DFT results

At the r²SCAN+rVV10 level, NbI2Br2 [Immm] shows a net moment per formula unit of 0.00 μB. According to PBE+U, Sr3Cr2O8 [R-3m] has a magnetic moment of 2.00 μB/formula unit.